Computed values

Calculations on alpha-iodic acid (temp. 300 K) with r2SCAN+rVV10 yield a κ-weighted median phonon speed of 2.0 km/s.